DFT results

r2SCAN+rVV10 run on AsBa6Bi2P (space group P21/c) finished: energy above the hull (EAH) = 13 meV/atom, cohesive energy = 3.74 eV/atom, ρ = 5.10 g cm⁻³, formation enthalpy with spin-orbit coupling = -1.230 eV/atom
r2SCAN+rVV10 run on Fd-3m MgAl2O4(100) on Pnnm FeP2(101) finished: smallest cross-interface atomic separation = 1.97 Å
DFT (r2SCAN) run on Ag2AlSc (space group P63/mmc) finished: reflectivity at 450 nm = 49 %, reflectivity at 550 nm = 51 %, reflectivity at 633 nm = 51 %, reflectivity at 650 nm = 50 %
hybrid DFT (HSE06) run on MoV (space group P4/nmm), superlattice period 2 + 2 finished: calculated bandgap = 0.00 eV
r2SCAN+rVV10 run on amorphous In66Ga23Sn11 oxide (remark: a learned potential made the glass) finished: mass density = 6.570 g cm⁻³, elastic modulus = 114.557 GPa, cation coordination number (mean) = 5.428, average bond distance = 2.097 Å, formation energy E_f = -1.835 eV/atom
DFT (r2SCAN) run on CaN3W (space group C2/m) finished: E_f = -0.80 eV/atom
HSE06+D3 run on As2O2S (space group P1), P1 ordered phase, 56% dissimilar pairs finished: cell volume per atom = 21.3 Å3/atom
r2SCAN+U shifted to the HSE06 gap run on F7Fr3U (space group Cm) finished: static index of refraction (electronic only) = 1.52, high-frequency dielectric constant = 2.32, n at 589 nm = 1.53, birefringence in the long-wavelength limit = 0.011, optical anisotropy Δn (589 nm) = 0.012, Abbe's number = 74
HSE06 with spin–orbit coupling run on HgCdSe2 (space group P3m1), electrons finished: largest ratio of power factor to scattering time at 300 K = 0.85 ×10¹⁰ W/(m K² s), largest ratio of power factor to scattering time at 600 K = 2.4 ×10¹⁰ W/(m K² s), largest ratio of power factor to scattering time at 900 K = 4.4 ×10¹⁰ W/(m K² s)
DFT (r2SCAN) run on STa6 (space group C2/c) finished: L* = 79, redness (a*) = 0.00, colour coordinate b* = 2, C*_ab = 2
hybrid DFT (HSE06) run on Tl3Dy2SbTe6 (space group C2/m) (remark: 4f levels left out) finished: calculated bandgap = 0.67 eV
DFT (PBEsol) run on CaZnOS (space group P63mc), -0.75% uniaxial strain along [11-20] finished: frequency of the lowest Γ-point optical mode (negative values denote imaginary frequencies) = 68.17 cm⁻¹, ⟨ε_∞⟩ = 4.937, directionally averaged long-wavelength refractive index = 2.222